Computed values

crystal; symmetry; case; theory; remark; result
trigonal Ca₂Pd₆Ge; P3̄m1; -; r²SCAN; -; "plasma energy 4.52 eV; rms band velocity at the Fermi level 6.85 ×10⁵ m/s; ρ0λ product 17.2 ×10⁻¹⁶ Ω m²; lowest free-carrier plasma energy 3.64 eV; largest intraband plasma frequency 5.91 eV; product of bulk resistivity and mean free path (ρ0λ) along the optimal axis 10.9 ×10⁻¹⁶ Ω m²"
NiPt2O6; P-31m; -; r²SCAN; -; magnetic moment per atom 0.4 μB per atom
orthorhombic Rb₂AgTaS₄; Fddd; neutral Ta monovacancy, Ta-rich; r2SCAN+rVV10; -; E_f 6.3 eV
orthorhombic Y₂Ru₂Al; Immm; -; r²SCAN; metallic, and in good metals electrons carry most of the heat; "B/G 3.37; speed of sound (longitudinal) 4.85 km/s; transverse wave speed cT 2.24 km/s; average elastic wave velocity vm 2.52 km/s; Debye temp. 276 K; minimum lattice thermal conductivity 0.70 W m-1 K-1"
tetragonal Hg₂ZnTe₃; I4̄m2; -; Stillinger-Weber (force field); -; V/N 32 Å³ per atom
Cu2ZnSiSeS3; Pmn21; random alloy; r²SCAN; -; "average Cu–Se nearest-neighbor distance 2.41 Å; average Cu–S nearest-neighbor distance 2.29 Å; average Zn–Se nearest-neighbor distance 2.45 Å; average Zn–S nearest-neighbor distance 2.36 Å; average Si–Se nearest-neighbor distance 2.28 Å; average Si–S nearest-neighbor distance 2.15 Å"
hafnon (HfSiO₄); -; Al interstitial; HSE06; -; photoluminescence linewidth at room temperature for recombination of a valence-band hole with the defect in charge state 0 0.68 eV
tetragonal FeCo₂Pd₂; I4/mmm; -; r²SCAN; -; E_form 0.0 eV atom⁻¹
tetragonal RuCu₇; P4/mmm; -; r²SCAN; -; DOS within ~0.2 eV of EF 0.759 states/eV per atom
Na3Mg2NpO6; C2/m; -; r2SCAN+U; -; E_form -2.7 eV atom⁻¹
trigonal AgPuF₆; P3̄1c; -; r2SCAN+U; -; "size of the spin moment per plutonium atom with spin-orbit interaction included 2.65 Bohr magnetons; net spin magnetic moment including spin–orbit interaction 2.85 μB per formula unit"
orthorhombic CrCo₂Ir; Amm2; -; r²SCAN; -; "magnetic polarization J 0.22 T; spin polarization ratio at the Fermi level -39 %"
monoclinic BiO₂; C2/c; Bi monovacancy, site 4e at 0 0.23 0.25; r2SCAN with HSE06 band edges; further charges may be stable; "ε(2+/3+) − Ev 0.96 eV; Ec − ε(2+/3+) 1.39 eV; ε(1+/2+) − Ev 1.35 eV; Ec − ε(1+/2+) 0.99 eV; ε(3-/1+) − Ev 1.42 eV; Ec − ε(3-/1+) 0.93 eV"
monoclinic BaHfBi₂O₈; C2/m; -; MACE-MPA-0 (machine-learned potential); -; bulk modulus 50 GPa
trigonal ScGa₃Al₂; P3̄m1; -; WC; -; DOS within ~0.2 eV of EF 0.256 states/eV per atom
tetragonal ScTiCoRu; P4mm; -; r²SCAN; -; "imaginary dielectric function ε2 (interband only) at 0.5 eV 24; imaginary dielectric function ε2 (interband only) at 0.75 eV 31; imaginary dielectric function ε2 (interband only) at 1 eV 32; imaginary dielectric function ε2 (interband only) at 1.25 eV 26; imaginary dielectric function ε2 (interband only) at 1.5 eV 25; imaginary dielectric function ε2 (interband only) at 2 eV 23"
monoclinic BaY₂Ni₄Ga₂; C2/m; -; r²SCAN; -; "barium electric field gradient (Vzz) -13.8 ×10²¹ V/m²; asymmetry parameter η of the Ba EFG tensor 0.03; Ba NQCC (absolute value) 78.7 MHz; highest pure quadrupole resonance frequency of barium 39.3 MHz; yttrium electric field gradient (Vzz) -6.73 ×10²¹ V/m²; asymmetry parameter η of the Y EFG tensor 0.99"
MgZn2InGaO6; Pm; +1.5% biaxial strain in the (001) plane; PBEsol; -; calculated band gap Eg 0.8 eV
Zr3TiS8; R-3m; -; r2SCAN+rVV10; -; "mh* (ab plane) 1.7 mₑ; mh* along c 0.41 mₑ"
orthorhombic Mg₂TaN₃; Cmc2₁; -; r²SCAN; -; calculated band gap Eg 3.4 eV
rhombohedral Ba₄CaTe₅; R3̄m; -; r2SCAN+rVV10 and r2SCAN; -; "position of the strongest infrared absorption band 100 cm^-1; highest infrared intensity among the vibrational modes 581 km/mol; combined IR intensity of all vibrational modes 1684 km/mol; wavenumber of the highest-lying longitudinal polar phonon 194 cm^-1"
tetragonal Fe₂B(001) grown on tetragonal AgYTe₂(001); -; -; r2SCAN+rVV10; this method failed a lab check: work of separation; work of separation 1.39 J/m2
cubic Sc₂CuAu; Fm3̄m; -; r²SCAN; -; "imaginary dielectric function ε2 (interband only) at 3 eV 8.2; imaginary dielectric function ε2 (interband only) at 5 eV 8.1"
rhombohedral SrLa₂HfO₆; R3; -; HSE06; -; calculated band gap Eg 5.7 eV